Simulation summary

BaGa2Sb2O7 (R32) was studied in DFT-r2SCAN, where its energy above the convex hull equals 9 meV atom⁻¹, its cohesive energy Ec equals 4.75 eV atom⁻¹, its calculated density equals 4.84 g/cm3 and its formation enthalpy with spin-orbit coupling equals -2.021 eV atom⁻¹.
MgSe2 (Pnnm) was studied in DFT-r2SCAN, where its energy above the convex hull equals 40 meV atom⁻¹, its cohesive energy Ec equals 3.21 eV atom⁻¹ and its calculated density equals 4.34 g/cm3.
Within DFT-r2SCAN, Cu3MnSe2S2 (Cmm2) is found to have an energy above the convex hull of 45 meV atom⁻¹, a cohesive energy Ec of 3.65 eV atom⁻¹ and a calculated density of 4.66 g/cm3.
Within r2SCAN+rVV10, FrAuI2Cl (I4/mmm) is found to have an energy above the convex hull of 7 meV atom⁻¹, a calculated density of 6.27 g/cm3 and a formation enthalpy with spin-orbit coupling of -0.953 eV atom⁻¹.
NaAgCuF6 (P42nm) was studied in r2SCAN+U, where its energy above the convex hull equals 64 meV atom⁻¹ and its calculated density equals 4.45 g/cm3.
Sr11Ru10O33 (P-1) was studied in DFT-r2SCAN, where its energy above the convex hull equals 18 meV atom⁻¹, its cohesive energy Ec equals 5.32 eV atom⁻¹ and its calculated density equals 6.19 g/cm3.
Na2BaMg(PO4)2 (P-3) was studied in DFT-r2SCAN, where its energy above the convex hull equals 0.0 meV atom⁻¹, its cohesive energy Ec equals 5.34 eV atom⁻¹ and its calculated density equals 3.90 g/cm3.
magnesium manganite (MgMn2O4) (Cm) was studied in r2SCAN+U, where its energy above the convex hull equals 18 meV atom⁻¹ and its calculated density equals 4.38 g/cm3.
Within r2SCAN+rVV10, CsAgHgTe2 (C2/m) is found to have an energy above the convex hull of 28 meV atom⁻¹, a cohesive energy Ec of 2.48 eV atom⁻¹, a calculated density of 6.40 g/cm3 and a formation enthalpy with spin-orbit coupling of -0.544 eV atom⁻¹.
RbLiThTe3 (Cmcm) was studied in r2SCAN+rVV10, where its energy above the convex hull equals 0.0 meV atom⁻¹, its cohesive energy Ec equals 4.13 eV atom⁻¹, its calculated density equals 5.54 g/cm3 and its formation enthalpy with spin-orbit coupling equals -1.407 eV atom⁻¹.
Within r2SCAN+U, GaPuO3 (Pnma) is found to have an energy above the convex hull of 38 meV atom⁻¹ and a calculated density of 10.41 g/cm3.
Ba5Pb2I2 (Cmce) was studied in r2SCAN+rVV10, where its energy above the convex hull equals 36 meV atom⁻¹, its cohesive energy Ec equals 3.41 eV atom⁻¹, its calculated density equals 5.43 g/cm3 and its formation enthalpy with spin-orbit coupling equals -1.175 eV atom⁻¹.